Crystal  Symmetry  Functional  Electronic density of states at the Fermi level N(EF) [per eV per atom]
YNiP  P6₃/mmc, #194  r²SCAN  0.53
Mg₂IrSn  P6₃/mmc, #194  r²SCAN  0.37
Sr₃Pd₃Ga₈  Immm, #71  r²SCAN  0.26
La₆Au₂PN  P2₁/c, #14  r2SCAN+rVV10  0.69
InZrTe  P4/nmm, #129  r²SCAN  0.50
Pt2SbS6  C2/m  r2SCAN+rVV10  0.29
Zn₂Ga₈Al  C2/m, #12  r²SCAN  0.31
Mg₆Pt₂Ag  P3̄m1, #164  r²SCAN  0.35
Y₃Mg₃C  Fd3̄m, #227  r²SCAN  0.84
Mg₂Cu₂Ga  Immm, #71  r²SCAN  0.28
Y₅ZnSi₂  I4/mcm, #140  r²SCAN  0.70
Hf₂MnCo₅B₂  P4/mbm, #127  r²SCAN  0.27